HSE predicts that LiSr6Lu17O32 (space group Pm) has a unit cell volume (Z = 1) of 768.3 Å³ and a volume per atom of 13.72 Å³.